First-principles data

TbSeBr in Pmmn was studied in r2SCAN+rVV10, where its field gradient Vzz (Se) equals 2.06 ×10²¹ V/m², its field gradient's asymmetry (Se) equals 0.49, its field gradient Vzz (Br) equals -8.44 ×10²¹ V/m², its field gradient's asymmetry (Br) equals 0.36, its quadrupole coupling size (Br) equals 63.0 MHz and its highest NQR line (Br) equals 32.1 MHz.

Within r2SCAN+rVV10 with HSE06 band edges, the SiO₂(001) [P4₁2₁2]/monoclinic TaON(100) interface is found to have a valence offset (film less substrate) of -1.62 eV and a conduction offset (film less substrate) of 2.86 eV.

The O_{F} defect in F2 O3 W1 Zn1 in Cmcm, #63 (in the growth that favours it most) was studied in r2SCAN with HSE06 band edges, where its formation energy with Fermi level at valence band top (charge +1) equals 0.91 eV, its formation energy with Fermi level at valence band top (charge 0) equals 1.87 eV and its formation energy with Fermi level at valence band top (charge -1) equals 3.77 eV.

D0a Cu₃Ti was studied in TM, where its density of states within about 0.4 eV of the Fermi level equals 0.585 states/eV per atom.

Within DFT (r2SCAN), SrRh2(P2O7)2 in P-1 is found to have a formation energy of -2.2 eV/atom.

Within r2SCAN with HSE06 band edges, the Sᵢ defect in Ga2 S1 Si1 in I4̄2d, #122 (remark: further charges may be stable) is found to have a zero phonon line (hole capture at charge -2) of 1.76 eV, a relaxation energy (hole capture at charge -2) of 0.86 eV, an emission peak if radiative (hole capture at charge -2) of 0.90 eV and an emission width at 300 K (hole capture at charge -2) of 0.51 eV.

a film of cubic LaPt₂(100) on orthorhombic GeS(001) was studied in r2SCAN+rVV10 (remark: this method failed a lab check: work of separation), where its work of separation equals 2.07 J/m².

Within DFT (r2SCAN), V3W4Mo4 in C2/m is found to have an interband ε2 (3 eV) of 22 and an interband ε2 (5 eV) of 22.

Within DFT (r2SCAN), Ga5 Pt1 Sc3 in P6̄2m, #189 is found to have a plasma energy of 2.6 eV, a root mean square Fermi speed of 0.44 ×10⁶ m/s, a states of both spins at Fermi level of 0.23 per eV per atom, an electron phonon coupling lambda of 0.16, a transport electron phonon coupling of 0.17 and a phonon energy below which half of the transport coupling lies of 22 meV.

Within DFT (r2SCAN), La1 Na2 O6 Ru1 in I4/mmm, #139 is found to have a lattice constant a of 5.951 Å, a lattice constant c of 8.419 Å, a density of 4.254 g/cm³, a mean distance to the nearest neighbour of 2.139 Å and a mean distance from Na to its 12 nearest neighbours of 2.985 Å.

Within hybrid DFT (HSE06), the Hᵢ defect in barium hexafluorohafnate in Cmme, #67 is found to have a transition level above valence band (+1/-1) of 6.39 eV and a transition level below conduction band (+1/-1) of 3.14 eV.

Within DFT (r2SCAN), Sc2 Se1 Y1 in Cmcm, #63 is found to have a states at the Fermi level of 0.64 per eV per atom.

Within hybrid DFT (HSE06), the (120) surface of RbVO3 in Pbcm (ending in 2 O over O, from the bulk band edges) is found to have a surface electron affinity of 3.6 eV.

Al1 Cu4 Mg3 in I4/mmm, #139 was studied in PET-MAD-S 1.6 (machine-learned potential), where its lowest optical phonon at the zone centre (negative if imaginary) equals 67.26 cm⁻¹.

Within DFT (LDA), NaSrTeI in R3m is found to have a hole mass (harmonic mean over directions) of 0.765 m_e.

C₆H₁₈HgMnN₄Sb₂Se₅ in P1̄, #2 was studied in r2SCAN+rVV10, where its mean Bader charge (Se) equals -0.73 e.